Formula, Space group, Functional, Volume per atom [A^3/atom]
NaScNb(PO₄)₃, R3c, r2SCAN meta-GGA, 14